r2SCAN predicts that lanthanum silver oxysulfide (P4/nmm) has a unit cell volume (Z = 2) of 150.6 Å³. r2SCAN gives Ba2ZrTiO6 (Fm-3m) a unit cell volume (40 atoms) of 549.6 Å³. r²SCAN+rVV10 gives Sc2NiIr (Cmmm) a unit cell volume (Z = 2) of 128.1 Å³. PBEsol gives Cu3Au-type Ir$_{3}$Zr a unit cell volume of 60.80 Å³ and a number of formula units Z of 1. PBE predicts that Nb$_{5}$TaN$_{6}$ (P3m1) has a unit cell volume of 158.8 Å³ and a number of atoms in the cell of 12. EAM (force field) gives C16 NiZr$_{2}$ (I4/mcm) a unit cell volume (12 atoms) of 213.4 Å³. r2SCAN predicts that Sn$_{3}$CuAgCo$_{7}$ (Imm2) has a unit cell volume of 331.9 Å³ and a number of atoms in the cell of 24. PBEsol gives cubic yttrium oxide a unit cell volume of 1172 Å³ and a number of formula units Z of 16. PBEsol predicts that InLiCs$_{2}$I$_{6}$ (P4/mmm) has a unit cell volume (10 atoms) of 409.8 Å³. PET-OMAD-S (machine-learned potential) gives Mg$_{2}$BaAs$_{2}$ (C2/m) a unit cell volume of 265.0 Å³ and a number of formula units Z of 2. PBE gives Au7Cu3 (C2) a unit cell volume (Z = 2) of 333.2 Å³. SevenNet-0 (machine-learned potential) gives InGeO$_{3}$ (P-31m) a unit cell volume of 153.4 Å³ and a number of formula units Z of 2. r2SCAN gives SnLa$_{4}$Se$_{3}$ (I4/mmm) a unit cell volume of 486.6 Å³, a number of formula units Z of 2 and a volume per atom of 30.41 Å³. SCAN+rVV10 gives ordered Mg$_{0.5}$Zn$_{0.5}$SiP$_{2}$ (I-4) a unit cell volume of 314.4 Å³ and a number of atoms in the cell of 16. PBEsol gives TiS (I41md) a unit cell volume of 114.5 Å³ and a number of atoms in the cell of 8. PBEsol gives Ga$_{3}$PAs$_{2}$ (Imm2) a unit cell volume of 261.1 Å³ and a number of formula units Z of 2.